According to r²SCAN, monoclinic Rh-Pt-Zn compound Rh<sub>6</sub>PtZn in C2/m has a field gradient Vzz (Zn) of -0.51 ×10²¹ V/m², a field gradient's asymmetry (Zn) of 0.57, a quadrupole coupling size (Zn) of 1.49 MHz and a highest NQR line (Zn) of 0.424 MHz.